{"formula": "tetragonal Ta-W-Mo compound TaW₅Mo₄", "sg": "No. 123", "case": "-1.5% biaxial strain in the (001) plane", "xc": "r2SCAN", "strain along the (001) plane normal [%]": 1.201}